Simulation summary

formula; space group; case; theory; remark; result
Sr2AlAu; No. 38; -; r2SCAN+SOC; -; "density of states N(E) averaged over approximately EF ± 0.2 eV 0.721 states/eV per atom; Fermi velocity averaged over the Fermi surface 3.821 10⁵ m/s"
GaAl2P3; No. 71; -; LDA; -; density of states N(E) averaged over approximately EF ± 0.2 eV 0.433 states/eV per atom
zinc-blende cobalt mononitride; -; -; GGA-PBEsol; -; "density of states N(E) averaged over approximately EF ± 0.2 eV 0.705 states/eV per atom; Fermi velocity averaged over the Fermi surface 5.068 10⁵ m/s"
V4NbGe4; I4/m; -; WC; -; density of states N(E) averaged over approximately EF ± 0.2 eV 0.877 states/eV per atom
PdFeOTe; P4/nmm; (100) surface, 7.7 Å film; HSE; -; "density of states N(E) averaged over approximately EF ± 0.2 eV 0.204 states/eV per atom; spin polarisation near the Fermi level 30.04 %; max. atomic spin moment ms 3.647 Bohr magnetons"
IrNiGe4; No. 123; -; GGA-PBEsol; -; "density of states N(E) averaged over approximately EF ± 0.2 eV 0.303 states/eV per atom; Voigt–Reuss–Hill shear modulus 33.03 GPa; Hill Young's modulus EH 91.86 GPa; elastic constant C11 180.9 GPa; elastic constant C12 113.2 GPa; elastic constant C13 122.0 GPa"
TaRh; No. 123; at the lattice parameters of VRh; GGA-PBEsol; -; "density of states N(E) averaged over approximately EF ± 0.2 eV 0.607 states/eV per atom; Fermi velocity averaged over the Fermi surface 7.557 10⁵ m/s"
HfTiGe; No. 189; -; OFR2; -; density of states N(E) averaged over approximately EF ± 0.2 eV 0.512 states/eV per atom
ZrRuRhGa; No. 216; -; HSE; -; "density of states N(E) averaged over approximately EF ± 0.2 eV 0.039 states/eV per atom; Voigt–Reuss–Hill shear modulus 113.0 GPa; Hill Young's modulus EH 287.8 GPa; elastic constant C11 361.7 GPa; elastic constant C12 137.3 GPa; elastic constant C44 113.5 GPa"
HfScInAl; No. 139; -; LDA; -; density of states N(E) averaged over approximately EF ± 0.2 eV 0.963 states/eV per atom
YSn2; P6/mmm; -; BLYP; -; "density of states N(E) averaged over approximately EF ± 0.2 eV 0.709 states/eV per atom; Fermi velocity averaged over the Fermi surface 5.723 10⁵ m/s"
Pd2NiSn; P4/nmm; -; HSE12; -; density of states N(E) averaged over approximately EF ± 0.2 eV 0.241 states/eV per atom
Ca3Sn; P63/mmc; (0001) surface, 11.1 Å film; GGA-PBEsol; -; density of states N(E) averaged over approximately EF ± 0.2 eV 0.766 states/eV per atom
Al2ScPd3; No. 123; -; r²SCAN; -; "density of states N(E) averaged over approximately EF ± 0.2 eV 0.419 states/eV per atom; polarization-averaged intraband plasma energy 5.872 eV; intraband plasma energy for polarisation parallel to the basal plane 6.461 eV; Drude plasma frequency for light polarized along c 4.466 eV; direction-averaged resistivity scaling figure of merit (ρ0λ) 10.58 10⁻¹⁶ Ω m²; in-plane ρλ product 8.548 10⁻¹⁶ Ω m²"
Sc2CuO4; No. 139; -; r²SCAN; -; density of states N(E) averaged over approximately EF ± 0.2 eV 0.088 states/eV per atom
ordered Ba0.5Sr0.5Cu; No. 123; -; rSCAN; -; "density of states N(E) averaged over approximately EF ± 0.2 eV 0.772 states/eV per atom; Fermi velocity averaged over the Fermi surface 4.616 10⁵ m/s"
Cu5In; P-62m; -; AM05; -; density of states N(E) averaged over approximately EF ± 0.2 eV 0.292 states/eV per atom
tungsten hemiboride; No. 140; shear strain of +1.8% between the [001] and [100] directions; GGA-PBEsol; -; "density of states N(E) averaged over approximately EF ± 0.2 eV 0.573 states/eV per atom; strain energy per atom 2.012 meV atom⁻¹; σ_shear 2.944 GPa"
B2 rhodium aluminide; -; (001) plane strained biaxially by -1.5%; HSE; -; "density of states N(E) averaged over approximately EF ± 0.2 eV 0.195 states/eV per atom; Fermi velocity averaged over the Fermi surface 8.251 10⁵ m/s"
AlNb2Mo; No. 123; -; GGA-PBEsol; -; "density of states N(E) averaged over approximately EF ± 0.2 eV 0.776 states/eV per atom; Fermi velocity averaged over the Fermi surface 3.320 10⁵ m/s; Voigt–Reuss–Hill shear modulus 68.87 GPa; Hill Young's modulus EH 183.6 GPa; E − E(Immm) -19.10 meV atom⁻¹; Poisson's ratio νH in the Hill approximation 0.333"
CaHfPt2Al; No. 119; -; WC; -; density of states N(E) averaged over approximately EF ± 0.2 eV 0.677 states/eV per atom
K6Zn3O; No. 12; at the lattice parameters of K6Hg3O; HSE; -; density of states N(E) averaged over approximately EF ± 0.2 eV 0.364 states/eV per atom
Zr2TaNbGe2; No. 71; (001) plane strained biaxially by +3%; optB88-vdW; -; "density of states N(E) averaged over approximately EF ± 0.2 eV 0.548 states/eV per atom; strain energy per atom 29.91 meV atom⁻¹; avg. in-plane stress (+ = tension) 7.940 GPa"
MoPt2; No. 71; -; r²SCAN; -; "density of states N(E) averaged over approximately EF ± 0.2 eV 0.602 states/eV per atom; Fermi velocity averaged over the Fermi surface 5.391 10⁵ m/s"
tetragonal dichromium boride; -; uniaxial [001] strain of -1%; GGA-PBEsol; -; "density of states N(E) averaged over approximately EF ± 0.2 eV 0.880 states/eV per atom; strain energy per atom 1.291 meV atom⁻¹; uniaxial stress (+ tensile, − compressive) -4.221 GPa"
mercury(II) selenide; No. 194; -; r²SCAN; doubtful; density of states N(E) averaged over approximately EF ± 0.2 eV 0.269 states/eV per atom
Au2ZnAl2; No. 59; (100) slab, slab thickness = 10.7 Å; r²SCAN; -; density of states N(E) averaged over approximately EF ± 0.2 eV 0.285 states/eV per atom
Ir8Rh; No. 139; -; optB88-vdW; -; density of states N(E) averaged over approximately EF ± 0.2 eV 0.939 states/eV per atom
Ta2VSiC4; P3m1; -; GGA-PBEsol; -; density of states N(E) averaged over approximately EF ± 0.2 eV 0.539 states/eV per atom
Ta3Co2Cu; No. 123; -; HSE; -; density of states N(E) averaged over approximately EF ± 0.2 eV 0.657 states/eV per atom
MoSiC2; R3m; -; r²SCAN; -; "density of states N(E) averaged over approximately EF ± 0.2 eV 0.359 states/eV per atom; Fermi velocity averaged over the Fermi surface 3.182 10⁵ m/s; polarization-averaged intraband plasma energy 2.990 eV; intraband plasma energy for polarisation parallel to the basal plane 3.377 eV; Drude plasma frequency for light polarized along c 2.003 eV; direction-averaged resistivity scaling figure of merit (ρ0λ) 20.35 10⁻¹⁶ Ω m²"
LiNi2Sb; No. 225; -; GGA-PBEsol; -; "density of states N(E) averaged over approximately EF ± 0.2 eV 0.550 states/eV per atom; Fermi velocity averaged over the Fermi surface 5.679 10⁵ m/s"